First-principles data

ordered Mg0.4Cd0.6S (space group Imm2) / DFT (PBEsol) / lowest zone-center optical phonon frequency (negative if imaginary) 42.27 cm⁻¹ / average electronic part of the relative permittivity 5.293 / n∞ (orientational average) 2.301
ZnSiN2 (space group I-42d) / DFT-LDA / lowest zone-center optical phonon frequency (negative if imaginary) 183.6 cm⁻¹
La4AuGa (space group P4/mmm) / MACE-MPA-0 (machine-learned potential) / lowest zone-center optical phonon frequency (negative if imaginary) 32.40 cm⁻¹
TaNbCo3Cu (space group R3m) / HSE12s / lowest zone-center optical phonon frequency (negative if imaginary) 97.71 cm⁻¹
Pb6CdSTe6 (space group R3m) / GFN1-xTB (tight binding) / lowest zone-center optical phonon frequency (negative if imaginary) 32.65 cm⁻¹
InAl2PAs2 (space group Immm) / hybrid DFT (HSE06) / lowest zone-center optical phonon frequency (negative if imaginary) 83.94 cm⁻¹
CsIrS2 (space group R3m) / DFT (r2SCAN) / lowest zone-center optical phonon frequency (negative if imaginary) 65.23 cm⁻¹ / isotropic average of the lattice thermal conductivity tensor at room temperature 12.39 W/(m K) / κ_lat ⊥ c at room temperature 16.89 W/(m K) / phonon thermal conductivity along the c-axis at room temperature 3.394 W/(m K) / average κL at room temperature (isotopically pure) 12.51 W/(m K)
Ca2Rh3Cd (space group R-3m), on the lattice of Ca2Rh3Zn / DFT (PBEsol) / lowest zone-center optical phonon frequency (negative if imaginary) 72.54 cm⁻¹
WCu2Ni (space group Pmmm) / DFT (PBEsol) / lowest zone-center optical phonon frequency (negative if imaginary) 82.89 cm⁻¹
Ba4SiGeS4Se4 (space group Pm) / DFT (PBEsol) / lowest zone-center optical phonon frequency (negative if imaginary) 47.69 cm⁻¹ / average electronic part of the relative permittivity 5.641 / n∞ (orientational average) 2.375
alpha-PtO2 (space group P63mc) / r²SCAN+D3(BJ) / lowest zone-center optical phonon frequency (negative if imaginary) 34.47 cm⁻¹ / isotropic average of the lattice thermal conductivity tensor at room temperature 291.6 W/(m K) / κ_lat ⊥ c at room temperature 435.4 W/(m K) / average κL at room temperature (isotopically pure) 314.3 W/(m K)
Na2WO4 (space group I-42m) / DFT (r2SCAN) / lowest zone-center optical phonon frequency (negative if imaginary) 118.3 cm⁻¹
CaAl2Te4 (space group P4/nbm), +1% biaxial strain in the (001) plane, other dimensions held / DFT (PBEsol) / lowest zone-center optical phonon frequency (negative if imaginary) 47.74 cm⁻¹
ordered Ge0.125Si0.875 (space group Cm), -2.4% biaxial strain in the (001) plane / DFT (PBEsol) / lowest zone-center optical phonon frequency (negative if imaginary) 78.23 cm⁻¹
PbCdSTe (space group Cm), on the lattice of PbGeSTe / DFT (PBEsol) / lowest zone-center optical phonon frequency (negative if imaginary) 32.00 cm⁻¹
SrCaTi2O6 (space group Imm2) / HSE03+SOC / lowest zone-center optical phonon frequency (negative if imaginary) -78.07 cm⁻¹
MgS (space group P42/mnm) / DFT (r2SCAN) / lowest zone-center optical phonon frequency (negative if imaginary) 59.12 cm⁻¹ / isotropic average of the lattice thermal conductivity tensor at room temperature 20.15 W/(m K) / κ_lat ⊥ c at room temperature 17.79 W/(m K) / phonon thermal conductivity along the c-axis at room temperature 24.86 W/(m K) / average κL at room temperature (isotopically pure) 20.86 W/(m K)
Y2HfN (space group Immm) / PET-OMat-S (machine-learned potential) / lowest zone-center optical phonon frequency (negative if imaginary) 122.6 cm⁻¹
stannite Cu2HgSiTe4 (space group I-42m) / PET-OMat-S (machine-learned potential) / lowest zone-center optical phonon frequency (negative if imaginary) 32.44 cm⁻¹
Mg8SeSTe6 (space group Pm) / DFT (r2SCAN) / lowest zone-center optical phonon frequency (negative if imaginary) 43.41 cm⁻¹
NiPt3 (space group Pmmm), on the lattice of NiCu3 / MACE-MPA-0 (machine-learned potential) / lowest zone-center optical phonon frequency (negative if imaginary) 124.7 cm⁻¹
Au5Cu3 (space group P4/mmm) / PET-OMAD-S (machine-learned potential) / lowest zone-center optical phonon frequency (negative if imaginary) 32.99 cm⁻¹
InGa2Sn (space group P4/mmm) / DFT (r2SCAN) / lowest zone-center optical phonon frequency (negative if imaginary) -27.37 cm⁻¹
TlGa4AlP6 (space group P3m1) / PET-OMat-S (machine-learned potential) / lowest zone-center optical phonon frequency (negative if imaginary) 33.67 cm⁻¹
CaMn2P2 (space group P-3m1), +0.75% uniaxial strain along [0001] / DFT (PBEsol) / lowest zone-center optical phonon frequency (negative if imaginary) 155.3 cm⁻¹
Ti2Sn3S7Se3 (space group P3m1) / r²SCAN+D3(BJ) / lowest zone-center optical phonon frequency (negative if imaginary) 14.99 cm⁻¹
HfScB4 (space group P6/mmm) / PET-OMAD-S (machine-learned potential) / lowest zone-center optical phonon frequency (negative if imaginary) 210.1 cm⁻¹
HgTe (space group F-43m), +2.4% biaxial strain in the (001) plane / Stillinger-Weber (force field) / lowest zone-center optical phonon frequency (negative if imaginary) 166.8 cm⁻¹
TaVCu6Zn4 (space group I4/mmm), at 15 GPa / DFT (r2SCAN) / lowest zone-center optical phonon frequency (negative if imaginary) 101.4 cm⁻¹
NbZnCu4 (space group F-43m) / DFT (PBEsol) / lowest zone-center optical phonon frequency (negative if imaginary) 75.08 cm⁻¹ / electron-phonon coupling constant λ 0.389 / conduction-electron mean free path at room temperature 3.443 nm
TiTa2W3 (space group P-3m1) / PET-OMat-S (machine-learned potential) / lowest zone-center optical phonon frequency (negative if imaginary) 116.4 cm⁻¹
NiAu2CuSn2 (space group Immm), +2.25% uniaxial strain along [001], other dimensions held / DFT (r2SCAN) / lowest zone-center optical phonon frequency (negative if imaginary) 44.22 cm⁻¹